Computed values

Q: What does Boltzmann equation in PET-MAD, on a structure that the potential relaxed and DFT didn't, with Sn's mass set to 91.2 give for Ca2SnO4 in Pbam, No. 55 (temperature: 300, mass of: Sn, mass: 91.2)?
A: The mean lattice thermal conductivity at 300 K by the Boltzmann equation in a learned potential, with one element's mass changed is 11.18 W/(m K), the lattice thermal conductivity in its best direction at 300 K by the Boltzmann equation in a learned potential, with one element's mass changed is 16.78 W/(m K), the lattice thermal conductivity in its worst direction at 300 K by the Boltzmann equation in a learned potential, with one element's mass changed is 8.24 W/(m K), the ratio of the best direction's lattice thermal conductivity to the worst's at 300 K by the Boltzmann equation in a learned potential, with one element's mass changed is 2.04, the mean lattice thermal conductivity with one isotope of each element at 300 K by the Boltzmann equation in a learned potential, with one element's mass changed is 11.34 W/(m K) and the mean width of the phonons, as a share of their frequency, at 300 K by the Boltzmann equation in a learned potential, with one element's mass changed is 1.43 %.